Calculations on Ba2Zn2Sb2O in P63/mmc with HSE06 + spin-orbit coupling yield an undoped electrical conductivity over relaxation time along the a axis at 600 K of 0.0017 ×10¹⁸ per Ω m s and an undoped electrical conductivity over relaxation time along the a axis at 900 K of 0.049 ×10¹⁸ per Ω m s.